Computed values

Task: estimate the r2SCAN meta-GGA result for IrPt2Rh3 (space group P4/mmm).
Answer: hull distance 7 meV atom⁻¹, cohesive energy E_c 5.84 eV per atom, DOS at the Fermi level 1.15 per eV per atom, γ_bare 16.26 mJ/(mol K²), ρ_calc 17.18 g/cc and formation energy per atom including spin-orbit coupling -0.043 eV per atom

Q: What does r2SCAN meta-GGA give for Ru2MnSb (space group Fm-3m)?
A: The hull distance is 0.0 meV atom⁻¹, the cohesive energy E_c is 4.83 eV per atom, the DOS at the Fermi level is 0.41 per eV per atom, the γ_bare is 3.88 mJ/(mol K²), the ρ_calc is 10.51 g/cc and the formation energy per atom including spin-orbit coupling is -0.234 eV per atom.

Task: estimate the r2SCAN meta-GGA result for YbC6 (space group P63/mmc).
Answer: hull distance 61 meV atom⁻¹, cohesive energy E_c 6.88 eV per atom, DOS at the Fermi level 0.25 per eV per atom, γ_bare 4.13 mJ/(mol K²), ρ_calc 5.70 g/cc and formation energy per atom including spin-orbit coupling -0.058 eV per atom

Task: estimate the r2SCAN meta-GGA result for AsSb3Zr5 (space group P6_3/mcm).
Answer: hull distance 23 meV atom⁻¹, cohesive energy E_c 5.27 eV per atom, DOS at the Fermi level 0.64 per eV per atom, γ_bare 13.59 mJ/(mol K²), ρ_calc 7.76 g/cc and formation energy per atom including spin-orbit coupling -0.941 eV per atom

Q: What does r2SCAN meta-GGA give for Sc3Ru3Ge2Si (space group P-62m)?
A: The hull distance is 0.0 meV atom⁻¹, the cohesive energy E_c is 5.78 eV per atom, the DOS at the Fermi level is 0.24 per eV per atom, the γ_bare is 5.13 mJ/(mol K²) and the ρ_calc is 7.17 g/cc.

Task: estimate the r2SCAN meta-GGA result for Au2In5Zr4 (space group P2/m).
Answer: hull distance 55 meV atom⁻¹, cohesive energy E_c 4.25 eV per atom, DOS at the Fermi level 0.50 per eV per atom, γ_bare 13.0 mJ/(mol K²), ρ_calc 9.42 g/cc and formation energy per atom including spin-orbit coupling -0.488 eV per atom

Q: What does r2SCAN meta-GGA give for CaSrZn4 (space group F-43m)?
A: The hull distance is 69 meV atom⁻¹, the cohesive energy E_c is 1.84 eV per atom, the DOS at the Fermi level is 0.58 per eV per atom, the γ_bare is 8.28 mJ/(mol K²) and the ρ_calc is 5.14 g/cc.

Task: estimate the r2SCAN+U+rVV10 result for I8Li5Mn (space group Cmmm).
Answer: hull distance 36 meV atom⁻¹, DOS at the Fermi level 0.28 per eV per atom, γ_bare 9.4 mJ/(mol K²), ρ_calc 4.46 g/cc and formation energy per atom including spin-orbit coupling -1.111 eV per atom

Task: estimate the r2SCAN meta-GGA result for La12Si5Sn (space group Immm).
Answer: hull distance 21 meV atom⁻¹, cohesive energy E_c 4.71 eV per atom, DOS at the Fermi level 0.71 per eV per atom, γ_bare 30.1 mJ/(mol K²), ρ_calc 5.80 g/cc and formation energy per atom including spin-orbit coupling -0.611 eV per atom

Task: estimate the r2SCAN meta-GGA result for Ag2Mg2Y (space group P-3m1).
Answer: hull distance 93 meV atom⁻¹, cohesive energy E_c 2.82 eV per atom, DOS at the Fermi level 0.54 per eV per atom, γ_bare 6.35 mJ/(mol K²) and ρ_calc 5.06 g/cc

Task: estimate the r2SCAN+rVV10 result for La4STe3 (space group Cmmm).
Answer: hull distance 27 meV atom⁻¹, cohesive energy E_c 5.41 eV per atom, DOS at the Fermi level 0.42 per eV per atom, γ_bare 7.92 mJ/(mol K²), ρ_calc 6.36 g/cc and formation energy per atom including spin-orbit coupling -1.967 eV per atom

Task: estimate the r2SCAN meta-GGA result for Au2Sc5 (space group Ibam).
Answer: hull distance 75 meV atom⁻¹, cohesive energy E_c 4.39 eV per atom, DOS at the Fermi level 0.45 per eV per atom, γ_bare 7.42 mJ/(mol K²), ρ_calc 6.76 g/cc and formation energy per atom including spin-orbit coupling -0.573 eV per atom

Task: estimate the r2SCAN meta-GGA result for Pt5Sr2Zn5 (space group Pmmm).
Answer: hull distance 67 meV atom⁻¹, cohesive energy E_c 3.97 eV per atom, DOS at the Fermi level 0.31 per eV per atom, γ_bare 8.6 mJ/(mol K²), ρ_calc 11.16 g/cc and formation energy per atom including spin-orbit coupling -0.662 eV per atom

Task: estimate the r2SCAN meta-GGA result for Ga4MgPt3Sr2 (space group P-4m2).
Answer: hull distance 66 meV atom⁻¹, cohesive energy E_c 4.17 eV per atom, DOS at the Fermi level 0.54 per eV per atom, γ_bare 12.7 mJ/(mol K²), ρ_calc 8.67 g/cc and formation energy per atom including spin-orbit coupling -0.784 eV per atom

Task: estimate the r2SCAN meta-GGA result for Ni2GaSe3 (space group Cc).
Answer: hull distance 86 meV atom⁻¹, cohesive energy E_c 3.69 eV per atom, DOS at the Fermi level 0.11 per eV per atom, γ_bare 1.56 mJ/(mol K²) and ρ_calc 5.63 g/cc

Task: estimate the r2SCAN meta-GGA result for Sr2AuIn5 (space group Cmcm).
Answer: hull distance 57 meV atom⁻¹, cohesive energy E_c 2.90 eV per atom, DOS at the Fermi level 0.37 per eV per atom, γ_bare 6.96 mJ/(mol K²), ρ_calc 6.98 g/cc and formation energy per atom including spin-orbit coupling -0.535 eV per atom

Task: estimate the r2SCAN meta-GGA result for CuGaLa2 (space group Pmmn).
Answer: hull distance 42 meV atom⁻¹, cohesive energy E_c 4.05 eV per atom, DOS at the Fermi level 0.59 per eV per atom, γ_bare 5.52 mJ/(mol K²) and ρ_calc 6.87 g/cc

Q: What does r2SCAN meta-GGA give for GaZn5 (space group P-62m)?
A: The hull distance is 51 meV atom⁻¹, the cohesive energy E_c is 1.65 eV per atom, the DOS at the Fermi level is 0.23 per eV per atom, the γ_bare is 3.24 mJ/(mol K²) and the ρ_calc is 7.15 g/cc.

Q: What does r2SCAN meta-GGA give for Ba2RhPd (space group P21/m)?
A: The hull distance is 66 meV atom⁻¹, the cohesive energy E_c is 3.74 eV per atom, the DOS at the Fermi level is 0.62 per eV per atom, the γ_bare is 5.84 mJ/(mol K²) and the ρ_calc is 6.53 g/cc.

Q: What does r2SCAN+rVV10 give for Ni3PtSe8 (space group R-3m)?
A: The hull distance is 37 meV atom⁻¹, the cohesive energy E_c is 3.87 eV per atom, the DOS at the Fermi level is 0.29 per eV per atom, the γ_bare is 8.2 mJ/(mol K²), the ρ_calc is 6.90 g/cc and the formation energy per atom including spin-orbit coupling is -0.332 eV per atom.

Task: estimate the r2SCAN meta-GGA result for AlPtTa2 (space group P4mm).
Answer: hull distance 112 meV atom⁻¹, cohesive energy E_c 6.82 eV per atom, DOS at the Fermi level 0.42 per eV per atom, γ_bare 4.00 mJ/(mol K²), ρ_calc 14.91 g/cc and formation energy per atom including spin-orbit coupling -0.518 eV per atom

Q: What does r2SCAN meta-GGA give for Mg2RuSc2 (space group I4/mmm)?
A: The hull distance is 0.0 meV atom⁻¹, the cohesive energy E_c is 3.90 eV per atom, the DOS at the Fermi level is 0.45 per eV per atom, the γ_bare is 5.25 mJ/(mol K²) and the ρ_calc is 3.86 g/cc.

Task: estimate the r2SCAN meta-GGA result for SrLaRh2O6 (space group Pmn21).
Answer: hull distance 2 meV atom⁻¹, cohesive energy E_c 5.49 eV per atom, DOS at the Fermi level 0.39 per eV per atom, γ_bare 9.1 mJ/(mol K²) and ρ_calc 7.12 g/cc

Task: estimate the r2SCAN meta-GGA result for DyAgSi (space group P-62m).
Answer: hull distance 0.0 meV atom⁻¹, DOS at the Fermi level 0.13 per eV per atom, γ_bare 0.93 mJ/(mol K²) and ρ_calc 8.34 g/cc

Q: What does r2SCAN meta-GGA give for Ba5O15Pb4Sb (space group C2/m)?
A: The hull distance is 1 meV atom⁻¹, the cohesive energy E_c is 4.69 eV per atom, the DOS at the Fermi level is 0.05 per eV per atom, the γ_bare is 3.0 mJ/(mol K²), the ρ_calc is 7.97 g/cc and the formation energy per atom including spin-orbit coupling is -1.983 eV per atom.

Q: What does r2SCAN+rVV10 give for Cs6NbP4 (space group P63mc)?
A: The hull distance is 0.0 meV atom⁻¹, the cohesive energy E_c is 2.92 eV per atom, the DOS at the Fermi level is 0.66 per eV per atom, the γ_bare is 17.2 mJ/(mol K²) and the ρ_calc is 3.84 g/cc.

Task: estimate the r2SCAN meta-GGA result for ZrTi2NiPd3As4 (space group Pm).
Answer: hull distance 31 meV atom⁻¹, cohesive energy E_c 4.74 eV per atom, DOS at the Fermi level 0.14 per eV per atom, γ_bare 3.7 mJ/(mol K²) and ρ_calc 7.82 g/cc

Task: estimate the r2SCAN meta-GGA result for Ca5Pd6Y (space group Cmmm).
Answer: hull distance 1 meV atom⁻¹, cohesive energy E_c 3.98 eV per atom, DOS at the Fermi level 0.26 per eV per atom, γ_bare 7.4 mJ/(mol K²) and ρ_calc 5.96 g/cc

Task: estimate the r2SCAN meta-GGA result for Ca4CuAg (space group C2/c).
Answer: hull distance 50 meV atom⁻¹, cohesive energy E_c 2.62 eV per atom, DOS at the Fermi level 0.70 per eV per atom, γ_bare 9.84 mJ/(mol K²) and ρ_calc 3.00 g/cc

Task: estimate the r2SCAN+rVV10 result for FrHPo (space group Amm2).
Answer: hull distance 14 meV atom⁻¹, DOS at the Fermi level 0.47 per eV per atom, γ_bare 3.36 mJ/(mol K²), ρ_calc 6.36 g/cc and formation energy per atom including spin-orbit coupling -0.570 eV per atom

Q: What does r2SCAN meta-GGA give for NiPu2S5Zr (space group Cmc2_1)?
A: The hull distance is 2 meV atom⁻¹, the cohesive energy E_c is 5.33 eV per atom, the DOS at the Fermi level is 0.09 per eV per atom, the γ_bare is 1.98 mJ/(mol K²), the ρ_calc is 7.52 g/cc and the formation energy per atom including spin-orbit coupling is -1.796 eV per atom.

Q: What does r2SCAN meta-GGA give for C2InSiZr4 (space group P-6m2)?
A: The hull distance is 105 meV atom⁻¹, the cohesive energy E_c is 6.46 eV per atom, the DOS at the Fermi level is 0.35 per eV per atom, the γ_bare is 6.64 mJ/(mol K²) and the ρ_calc is 6.37 g/cc.